Calculated properties

According to r2SCAN+rVV10, ZrVNi2Ge4 (P4mm) has a conventional cell volume (8 atoms) of 118.3 Å³ and a volume per atom of 14.79 Å³. At the r2SCAN+rVV10 level, CsKNaBi (P-3m1) shows a cell volume V of 340.4 Å³, a number of formula units Z of 2 and a volume per atom of 42.55 Å³. At the PBEsol+D3(BJ) level, SeS3 (Im-3m) shows a unit cell volume (Z = 2) of 137.7 Å³. At the BEEF-vdW level, 3C-SiC (F-43m) shows a cell volume V (8 atoms) of 83.60 Å³. At the HSE06+D3 level, C16H12Te2 (P21) shows a unit cell volume (60 atoms) of 727.7 Å³ and a volume per atom of 12.13 Å³. At the DFT-HSE06 level, TaWNb2Si4As4 (I4mm) shows a cell volume V (Z = 2) of 377.0 Å³. At the DFT-PBEsol level, HfNbN2 (P-6m2) shows a unit cell volume (4 atoms) of 43.56 Å³. According to DFT (LDA), AuPdSn (Imm2) (remark: doubtful: it relaxed to a cell whose proportions differ from the given one's by over 8%) has a unit cell volume (Z = 2) of 111.5 Å³. At the PET-MAD-S 1.6 (machine-learned potential) level, YZrP2 (C2/m) shows a volume of the conventional unit cell of 164.7 Å³, a number of formula units Z of 2 and a volume per atom of 20.59 Å³. At the r2SCAN+rVV10 level, Hg2Mo3I7Br (P-1) shows a unit cell volume (26 atoms) of 869.7 Å³. According to MACE-MPA-0 (machine-learned potential), MnFeB2 (Pmn21) has a unit-cell volume of 62.50 Å³ and a number of formula units Z of 2. At the DFT-PBEsol level, SnZrO3 (Pm-3m) shows a cell volume V (Z = 1) of 70.33 Å³ and a volume per atom of 14.06 Å³.